Zn$_{3}$Pt$_{4}$Zr in Pmma / DFT (r2SCAN) / energy above the convex hull 27 meV atom⁻¹ / cohesive energy E$_{c}$ 4.88 eV per atom / density of states at the Fermi level 0.22 per eV per atom / unrenormalised electronic heat capacity coefficient 4.24 mJ/(mol K²) / volumetric mass density 14.47 g cm⁻³ / formation energy per atom including spin-orbit coupling -0.748 eV per atom
SnAu$_{3}$Ag$_{6}$ in P2$_{1}$/m / DFT (r2SCAN) / energy above the convex hull 50 meV atom⁻¹ / cohesive energy E$_{c}$ 3.10 eV per atom / density of states at the Fermi level 0.28 per eV per atom / unrenormalised electronic heat capacity coefficient 6.6 mJ/(mol K²) / volumetric mass density 12.51 g cm⁻³ / formation energy per atom including spin-orbit coupling -0.020 eV per atom
Sr4CaYCu4Co2O14 in C2/m / r2SCAN+U / energy above the convex hull 17 meV atom⁻¹ / density of states at the Fermi level 0.18 per eV per atom / unrenormalised electronic heat capacity coefficient 10.9 mJ/(mol K²) / volumetric mass density 5.38 g cm⁻³
InPt$_{3}$Y$_{2}$Si$_{4}$ in P-4m2 / DFT (r2SCAN) / energy above the convex hull 53 meV atom⁻¹ / cohesive energy E$_{c}$ 5.60 eV per atom / density of states at the Fermi level 0.26 per eV per atom / unrenormalised electronic heat capacity coefficient 6.2 mJ/(mol K²) / volumetric mass density 9.17 g cm⁻³ / formation energy per atom including spin-orbit coupling -0.956 eV per atom
Mn$_{5}$V$_{4}$Si in P4/mmm / DFT (r2SCAN) / energy above the convex hull 58 meV atom⁻¹ / cohesive energy E$_{c}$ 4.20 eV per atom / density of states at the Fermi level 0.38 per eV per atom / unrenormalised electronic heat capacity coefficient 9.1 mJ/(mol K²) / volumetric mass density 6.43 g cm⁻³
Pd$_{17}$Se$_{15}$ in Pm-3m / DFT (r2SCAN) / energy above the convex hull 0.0 meV atom⁻¹ / cohesive energy E$_{c}$ 3.74 eV per atom / density of states at the Fermi level 0.43 per eV per atom / unrenormalised electronic heat capacity coefficient 32.0 mJ/(mol K²) / volumetric mass density 8.13 g cm⁻³ [observed: Sommerfeld coefficient 22.02 mJ/(mol K²) (polycrystal, heat capacity), density 8.3 g/cm³ (palladseite, synthetic)]
La$_{5}$Ge$_{2}$C$_{2}$ in Pbam / DFT (r2SCAN) / energy above the convex hull 0.0 meV atom⁻¹ / cohesive energy E$_{c}$ 5.39 eV per atom / density of states at the Fermi level 0.18 per eV per atom / unrenormalised electronic heat capacity coefficient 3.69 mJ/(mol K²) / volumetric mass density 6.20 g cm⁻³
Ga$_{12}$Zn$_{5}$Cu$_{2}$ in C2/m / DFT (r2SCAN) / energy above the convex hull 115 meV atom⁻¹ / cohesive energy E$_{c}$ 2.51 eV per atom / density of states at the Fermi level 0.27 per eV per atom / unrenormalised electronic heat capacity coefficient 12.2 mJ/(mol K²) / volumetric mass density 6.57 g cm⁻³
RhMn$_{2}$Te$_{6}$ in P-31m / r2SCAN+rVV10 / energy above the convex hull 26 meV atom⁻¹ / cohesive energy E$_{c}$ 3.49 eV per atom / density of states at the Fermi level 0.25 per eV per atom / unrenormalised electronic heat capacity coefficient 5.31 mJ/(mol K²) / volumetric mass density 7.03 g cm⁻³ / formation energy per atom including spin-orbit coupling -0.408 eV per atom
RuNiP$_{4}$ in P2/m / DFT (r2SCAN) / energy above the convex hull 65 meV atom⁻¹ / cohesive energy E$_{c}$ 4.58 eV per atom / density of states at the Fermi level 0.31 per eV per atom / unrenormalised electronic heat capacity coefficient 4.38 mJ/(mol K²) / volumetric mass density 5.49 g cm⁻³
AuTi$_{2}$N in Cmcm / DFT (r2SCAN) / energy above the convex hull 0.0 meV atom⁻¹ / cohesive energy E$_{c}$ 5.65 eV per atom / density of states at the Fermi level 0.36 per eV per atom / unrenormalised electronic heat capacity coefficient 3.36 mJ/(mol K²) / volumetric mass density 9.60 g cm⁻³ / formation energy per atom including spin-orbit coupling -1.278 eV per atom
Pt2Te4Cl in R-3m / r2SCAN+rVV10 / energy above the convex hull 0.0 meV atom⁻¹ / cohesive energy E$_{c}$ 3.88 eV per atom / density of states at the Fermi level 0.25 per eV per atom / unrenormalised electronic heat capacity coefficient 4.06 mJ/(mol K²) / volumetric mass density 8.92 g cm⁻³ / formation energy per atom including spin-orbit coupling -0.498 eV per atom
PdRu$_{5}$Ta$_{6}$ in Immm / DFT (r2SCAN) / energy above the convex hull 105 meV atom⁻¹ / cohesive energy E$_{c}$ 7.26 eV per atom / density of states at the Fermi level 0.81 per eV per atom / unrenormalised electronic heat capacity coefficient 22.9 mJ/(mol K²) / volumetric mass density 14.86 g cm⁻³ / formation energy per atom including spin-orbit coupling -0.325 eV per atom
V$_{2}$PdS$_{6}$ in C2/m / r2SCAN+rVV10 / energy above the convex hull 70 meV atom⁻¹ / cohesive energy E$_{c}$ 4.39 eV per atom / density of states at the Fermi level 0.15 per eV per atom / unrenormalised electronic heat capacity coefficient 3.24 mJ/(mol K²) / volumetric mass density 4.21 g cm⁻³
Al$_{2}$Ni$_{2}$Ba in P4/nmm / DFT (r2SCAN) / energy above the convex hull 305 meV atom⁻¹ / cohesive energy E$_{c}$ 3.94 eV per atom / density of states at the Fermi level 0.57 per eV per atom / unrenormalised electronic heat capacity coefficient 6.75 mJ/(mol K²) / volumetric mass density 5.04 g cm⁻³
Sn$_{2}$Au$_{2}$CaBa in P-3m1 / DFT (r2SCAN) / energy above the convex hull 8 meV atom⁻¹ / cohesive energy E$_{c}$ 3.71 eV per atom / density of states at the Fermi level 0.33 per eV per atom / unrenormalised electronic heat capacity coefficient 4.62 mJ/(mol K²) / volumetric mass density 8.24 g cm⁻³ / formation energy per atom including spin-orbit coupling -0.810 eV per atom
Ag$_{2}$Y$_{13}$ in P-1 / DFT (r2SCAN) / energy above the convex hull 78 meV atom⁻¹ / cohesive energy E$_{c}$ 3.96 eV per atom / density of states at the Fermi level 1.10 per eV per atom / unrenormalised electronic heat capacity coefficient 38.7 mJ/(mol K²) / volumetric mass density 4.95 g cm⁻³
Ag$_{3}$Pt$_{2}$Pd$_{3}$ in Immm / DFT (r2SCAN) / energy above the convex hull 42 meV atom⁻¹ / cohesive energy E$_{c}$ 4.06 eV per atom / density of states at the Fermi level 0.68 per eV per atom / unrenormalised electronic heat capacity coefficient 12.88 mJ/(mol K²) / volumetric mass density 13.6 g cm⁻³ / formation energy per atom including spin-orbit coupling -0.026 eV per atom
Mn2MoSe4 in P1 / DFT (r2SCAN) / energy above the convex hull 239 meV atom⁻¹ / cohesive energy E$_{c}$ 3.79 eV per atom / density of states at the Fermi level 0.24 per eV per atom / unrenormalised electronic heat capacity coefficient 3.99 mJ/(mol K²) / volumetric mass density 5.59 g cm⁻³
Na3Pt9B5 in Cmcm / DFT (r2SCAN) / energy above the convex hull 0.0 meV atom⁻¹ / cohesive energy E$_{c}$ 5.50 eV per atom / density of states at the Fermi level 0.12 per eV per atom / unrenormalised electronic heat capacity coefficient 4.9 mJ/(mol K²) / volumetric mass density 12.92 g cm⁻³ / formation energy per atom including spin-orbit coupling -0.451 eV per atom
GaZnMn in Cmcm / DFT (r2SCAN) / energy above the convex hull 76 meV atom⁻¹ / cohesive energy E$_{c}$ 2.60 eV per atom / density of states at the Fermi level 0.31 per eV per atom / unrenormalised electronic heat capacity coefficient 2.19 mJ/(mol K²) / volumetric mass density 7.27 g cm⁻³
PdRuCaSi$_{2}$ in I-4m2 / DFT (r2SCAN) / energy above the convex hull 0.0 meV atom⁻¹ / cohesive energy E$_{c}$ 5.18 eV per atom / density of states at the Fermi level 0.30 per eV per atom / unrenormalised electronic heat capacity coefficient 3.60 mJ/(mol K²) / volumetric mass density 5.97 g cm⁻³
GaPt$_{2}$Ge in Pmmn / DFT (r2SCAN) / energy above the convex hull 33 meV atom⁻¹ / cohesive energy E$_{c}$ 5.10 eV per atom / density of states at the Fermi level 0.33 per eV per atom / unrenormalised electronic heat capacity coefficient 3.08 mJ/(mol K²) / volumetric mass density 13 g cm⁻³ / formation energy per atom including spin-orbit coupling -0.549 eV per atom
Ca2PdGa3 in Cm / DFT (r2SCAN) / energy above the convex hull 0.0 meV atom⁻¹ / cohesive energy E$_{c}$ 3.49 eV per atom / density of states at the Fermi level 0.32 per eV per atom / unrenormalised electronic heat capacity coefficient 4.44 mJ/(mol K²) / volumetric mass density 5.30 g cm⁻³
Pt$_{2}$MgScSr in I-4m2 / DFT (r2SCAN) / energy above the convex hull 29 meV atom⁻¹ / cohesive energy E$_{c}$ 4.76 eV per atom / density of states at the Fermi level 0.40 per eV per atom / unrenormalised electronic heat capacity coefficient 4.75 mJ/(mol K²) / volumetric mass density 8.12 g cm⁻³ / formation energy per atom including spin-orbit coupling -0.951 eV per atom
Ir$_{2}$Rh$_{3}$Y$_{2}$B$_{4}$ in Fmmm / DFT (r2SCAN) / energy above the convex hull 42 meV atom⁻¹ / cohesive energy E$_{c}$ 6.57 eV per atom / density of states at the Fermi level 0.29 per eV per atom / unrenormalised electronic heat capacity coefficient 7.6 mJ/(mol K²) / volumetric mass density 10.16 g cm⁻³ / formation energy per atom including spin-orbit coupling -0.779 eV per atom
Zn$_{3}$Sr$_{3}$Si in C2/m / DFT (r2SCAN) / energy above the convex hull 58 meV atom⁻¹ / cohesive energy E$_{c}$ 2.36 eV per atom / density of states at the Fermi level 0.63 per eV per atom / unrenormalised electronic heat capacity coefficient 10.36 mJ/(mol K²) / volumetric mass density 4.26 g cm⁻³
Fe3Si in P4/mmm / DFT (r2SCAN) / energy above the convex hull 78 meV atom⁻¹ / cohesive energy E$_{c}$ 4.81 eV per atom / density of states at the Fermi level 0.49 per eV per atom / unrenormalised electronic heat capacity coefficient 4.68 mJ/(mol K²) / volumetric mass density 7.07 g cm⁻³ [observed: Fe3Si (Fm-3m): density 7.191 g/cm³ (single crystal, 293 K)]
Ti$_{3}$Mn$_{5}$Ca$_{7}$SrO$_{23}$ in P1 / r2SCAN+U / energy above the convex hull 40 meV atom⁻¹ / density of states at the Fermi level 0.04 per eV per atom / unrenormalised electronic heat capacity coefficient 3.9 mJ/(mol K²) / volumetric mass density 4.38 g cm⁻³
GaFe$_{4}$Y$_{4}$ in C2/m / DFT (r2SCAN) / energy above the convex hull 165 meV atom⁻¹ / cohesive energy E$_{c}$ 4.25 eV per atom / density of states at the Fermi level 0.68 per eV per atom / unrenormalised electronic heat capacity coefficient 14.49 mJ/(mol K²) / volumetric mass density 5.77 g cm⁻³
ZnMg$_{2}$Sc$_{2}$ in Cmmm / DFT (r2SCAN) / energy above the convex hull 91 meV atom⁻¹ / cohesive energy E$_{c}$ 2.68 eV per atom / density of states at the Fermi level 0.70 per eV per atom / unrenormalised electronic heat capacity coefficient 8.30 mJ/(mol K²) / volumetric mass density 3.06 g cm⁻³
Zr6Ti4Al3Sb3 in P-62m / DFT (r2SCAN) / energy above the convex hull 0.0 meV atom⁻¹ / cohesive energy E$_{c}$ 5.09 eV per atom / density of states at the Fermi level 0.52 per eV per atom / unrenormalised electronic heat capacity coefficient 19.7 mJ/(mol K²) / volumetric mass density 6.19 g cm⁻³ / formation energy per atom including spin-orbit coupling -0.638 eV per atom